Calculated properties

compound  symmetry  system  experiment  method  remark  static dielectric constant
CsTlBr2  R-3m  -  -  r2SCAN  -  10.3
Mg2VF6  P42/mnm  -  -  r2SCAN+U and HSE06  -  4.8
KMgBO3  P213  -  -  r2SCAN  -  5.9
double perovskite Ca2GaTaO6  -  -  Ca2GaTaO6 (complex perovskite): static permittivity 25 (at microwave frequency)  HSE06  -  25.1
HfZr2TiO8  P-42m  +0.5% isotropic strain within the (100) plane  -  PBEsol  -  31.5
AgBiF4  P4/mmm  -  -  r2SCAN  -  52.9
zinc-blende CuCl  F-43m  -  static permittivity 7.5 (cubic -43m, single crystal)  r2SCANh  -  6.3
Cs2GeCl5I  I4mm  +1.5% biaxial strain in the (110) plane  -  r2SCAN+D3(BJ)  -  6.2
scheelite-type ScVO4  I41/a  -  -  r2SCAN  -  21.8
CsLiCrO4  P21/c  -  -  r2SCAN  -  7.2
ordered Ga0.8Al0.2As  I-4  -  -  PBEsol  doubtful  14.8
Ga5AlP6  P3m1  -  -  PBEsol  -  12.3